CaLaRu4P4 [Cmmm]; PBEsol+DMFT; electronic specific heat coefficient 9.05 mJ/(mol K²)